Simulation summary

With HSE06, we obtain for CoSc(BO3)2 (space group R-3) (temperature: 300) a lattice thermal conductivity in its best direction at 300 K by the Boltzmann equation in HSE06 of 29.70 W/(m K), a mean lattice thermal conductivity with one isotope of each element at 300 K by the Boltzmann equation in HSE06 of 26.96 W/(m K), a share of the heat-carrying phonons' scattering that is by four-phonon collisions at 300 K by the Boltzmann equation in HSE06 of 2.6 %, a free path beyond which half of the heat is carried at 300 K by the Boltzmann equation in HSE06 of 59.3 nm, a lattice thermal conductivity along a at 300 K by the Boltzmann equation in HSE06 of 29.70 W/(m K) and a lattice thermal conductivity along b at 300 K by the Boltzmann equation in HSE06 of 29.70 W/(m K).

With HSE06, we obtain for ilmenite-type MgGeO3 (space group R-3) (temperature: 300) a lattice thermal conductivity in its best direction at 300 K by the Boltzmann equation in HSE06 of 17.56 W/(m K), a mean lattice thermal conductivity with one isotope of each element at 300 K by the Boltzmann equation in HSE06 of 16.68 W/(m K), a share of the heat-carrying phonons' scattering that is by four-phonon collisions at 300 K by the Boltzmann equation in HSE06 of 3.2 %, a free path beyond which half of the heat is carried at 300 K by the Boltzmann equation in HSE06 of 61.9 nm, a lattice thermal conductivity along a at 300 K by the Boltzmann equation in HSE06 of 17.56 W/(m K) and a lattice thermal conductivity along b at 300 K by the Boltzmann equation in HSE06 of 17.56 W/(m K).